## Ca$_{2}$SCl$_{2}$ (#164)
PET-OMAD-S+D3(BJ) (machine-learned potential) results
conventional cell volume (5 atoms): 118.9 Å³